Simulation summary

Formula	Symmetry	System	Theory	Average surface stress (fxx + fyy)/2 (positive in tension) [N/m]
Ti8Al4CO3(0001)	P-3m1	terminated by a half layer of O over Ti, Al, Ti, O, Ti, Al and Ti	r2SCAN	-1.3